First-principles data

compound, space group, functional, result, measured
Al5Si, Cmmm, r2SCAN meta-GGA, modulus of elasticity in shear 31.5 GPa; elastic modulus (E) 84.9 GPa; transverse contraction ratio 0.35; density ρ 2.91 g/cc; bulk modulus 91.6 GPa; universal anisotropy 0.23, -
ScZr2ZnO, P4/mmm, r2SCAN meta-GGA, modulus of elasticity in shear 35.5 GPa; elastic modulus (E) 97.7 GPa; transverse contraction ratio 0.38; density ρ 6.08 g/cc; bulk modulus 131 GPa; universal anisotropy 4.7, -
C15H15NO2, P-1, r2SCAN+rVV10, modulus of elasticity in shear 6.0 GPa; elastic modulus (E) 15.6 GPa; transverse contraction ratio 0.31; density ρ 1.42 g/cc; bulk modulus 12.5 GPa; universal anisotropy 4.7, -
AgCu4F7, Imm2, r2SCAN meta-GGA, modulus of elasticity in shear 19.9 GPa; elastic modulus (E) 53.7 GPa; transverse contraction ratio 0.35; density ρ 5.49 g/cc; bulk modulus 51.0 GPa; universal anisotropy 1.6, -
La2Co4GeSi3, P4mm, r2SCAN meta-GGA, modulus of elasticity in shear 72.3 GPa; elastic modulus (E) 178 GPa; transverse contraction ratio 0.23; density ρ 6.75 g/cc; bulk modulus 107 GPa; universal anisotropy 0.75, -
Ta2NbSb, P42/mmc, r2SCAN meta-GGA, modulus of elasticity in shear 90.9 GPa; elastic modulus (E) 236 GPa; transverse contraction ratio 0.30; density ρ 13.1 g/cc; bulk modulus 193 GPa; universal anisotropy 0.46, -
B8O, Pm, r2SCAN meta-GGA, modulus of elasticity in shear 199 GPa; elastic modulus (E) 457 GPa; transverse contraction ratio 0.15; density ρ 2.57 g/cc; bulk modulus 216 GPa; universal anisotropy 0.13, -
alpha-CsPbI3, -, r2SCAN+rVV10, modulus of elasticity in shear 8.6 GPa; elastic modulus (E) 22.2 GPa; transverse contraction ratio 0.30; density ρ 4.86 g/cc; bulk modulus 18.2 GPa; universal anisotropy 3.2, "CsPbI3 (orthorhombic Pnma): bulk modulus 27.7 GPa (298 K, synchrotron XRD)"
Y2CF2, P-3m1, r2SCAN meta-GGA, modulus of elasticity in shear 74.8 GPa; elastic modulus (E) 187 GPa; transverse contraction ratio 0.25; density ρ 5.15 g/cc; bulk modulus 124 GPa; universal anisotropy 0.21, -
TiNbMn2Co4, P4/mmm, r2SCAN meta-GGA, modulus of elasticity in shear 93 GPa; elastic modulus (E) 238 GPa, -
Pb2ZrTiO6, Cm, r2SCAN meta-GGA, modulus of elasticity in shear 39.4 GPa; elastic modulus (E) 106 GPa; transverse contraction ratio 0.35; density ρ 7.81 g/cc; bulk modulus 113 GPa; universal anisotropy 4.6, "PbZr0.5Ti0.5O3 (alloy): shear modulus 30 GPa (ceramic, sample possibly porous), bulk modulus 76 GPa (ceramic, sample possibly porous)"
Li23Sr6, Fm-3m, r2SCAN meta-GGA, modulus of elasticity in shear 6.4 GPa; elastic modulus (E) 16.6 GPa; transverse contraction ratio 0.29; density ρ 1.37 g/cc; bulk modulus 13.3 GPa; universal anisotropy 0.42, -
HfCo3Al2, P-3m1, r2SCAN meta-GGA, modulus of elasticity in shear 105 GPa; elastic modulus (E) 259 GPa, -
BaPtO3, Pm-3m, r2SCAN meta-GGA, modulus of elasticity in shear 72 GPa; elastic modulus (E) 188 GPa, -
WMoTe2S2, P-6m2, r2SCAN+rVV10, modulus of elasticity in shear 34.9 GPa; elastic modulus (E) 85.1 GPa; transverse contraction ratio 0.22; density ρ 7.70 g/cc; bulk modulus 38.7 GPa; universal anisotropy 3.6, -
Ta4NiP, P4/mcc, r2SCAN meta-GGA, modulus of elasticity in shear 123 GPa; elastic modulus (E) 314 GPa, -
HfZrTi2Mn8, P3m1, r2SCAN meta-GGA, modulus of elasticity in shear 87 GPa; elastic modulus (E) 194 GPa, -
Sr2Y4Sb3N2, I4/mmm, r2SCAN+rVV10, modulus of elasticity in shear 44.0 GPa; elastic modulus (E) 109 GPa; transverse contraction ratio 0.24; density ρ 5.38 g/cc; bulk modulus 67.3 GPa; universal anisotropy 0.55, -
LiDyO2, Pnma, r2SCAN meta-GGA, modulus of elasticity in shear 65.3 GPa; elastic modulus (E) 168 GPa; transverse contraction ratio 0.28; density ρ 6.77 g/cc; bulk modulus 130 GPa; universal anisotropy 0.22, -
Zr2TiIr9, P4/mmm, r2SCAN meta-GGA, modulus of elasticity in shear 168 GPa; elastic modulus (E) 425 GPa; transverse contraction ratio 0.26; density ρ 18 g/cc; bulk modulus 299 GPa; universal anisotropy 0.55, -
Zr3GaC, Cmcm, r2SCAN meta-GGA, modulus of elasticity in shear 95 GPa; elastic modulus (E) 232 GPa, -
CrPd6Te, P4/mmm, r2SCAN meta-GGA, modulus of elasticity in shear 42.9 GPa; elastic modulus (E) 118 GPa; transverse contraction ratio 0.37; density ρ 10.8 g/cc; bulk modulus 156 GPa; universal anisotropy 0.63, -
Tl4HfTe4, R-3, r2SCAN+rVV10, modulus of elasticity in shear 11 GPa; elastic modulus (E) 30 GPa, -
Ti3Fe2Be, P4/mmm, r2SCAN meta-GGA, modulus of elasticity in shear 109 GPa; elastic modulus (E) 271 GPa, -
BaSb2Se4, P2_1/c, r2SCAN meta-GGA, modulus of elasticity in shear 13 GPa; elastic modulus (E) 33 GPa, -
CaSb4Te7, P-3m1, r2SCAN+rVV10, modulus of elasticity in shear 20.3 GPa; elastic modulus (E) 50.4 GPa; transverse contraction ratio 0.24; density ρ 5.98 g/cc; bulk modulus 30.3 GPa; universal anisotropy 1.5, -
CaHfO3, Imma, r2SCAN meta-GGA, modulus of elasticity in shear 99.0 GPa; elastic modulus (E) 250 GPa; transverse contraction ratio 0.26; density ρ 6.88 g/cc; bulk modulus 173 GPa; universal anisotropy 0.10, -
W4B3, C2/m, r2SCAN meta-GGA, modulus of elasticity in shear 159 GPa; elastic modulus (E) 412 GPa; transverse contraction ratio 0.29; density ρ 15.8 g/cc; bulk modulus 331 GPa; universal anisotropy 0.58, -
Sc8PSe3S3, R-3m, r2SCAN meta-GGA, modulus of elasticity in shear 54.4 GPa; elastic modulus (E) 135 GPa; transverse contraction ratio 0.24; density ρ 4.03 g/cc; bulk modulus 86.1 GPa; universal anisotropy 0.49, -
TiNbTe4, P2/m, r2SCAN+rVV10, modulus of elasticity in shear 17.9 GPa; elastic modulus (E) 45.2 GPa; transverse contraction ratio 0.26; density ρ 6.46 g/cc; bulk modulus 29.2 GPa; universal anisotropy 2.6, -
C8H14CuO12, P2_1, r2SCAN+rVV10, modulus of elasticity in shear 10.8 GPa; elastic modulus (E) 28.6 GPa; transverse contraction ratio 0.32; density ρ 2.03 g/cc; bulk modulus 23.0 GPa; universal anisotropy 4.0, -
ScW4Mo5, P4/mmm, r2SCAN meta-GGA, modulus of elasticity in shear 110 GPa; elastic modulus (E) 285 GPa; transverse contraction ratio 0.29; density ρ 12.9 g/cc; bulk modulus 231 GPa; universal anisotropy 0.23, -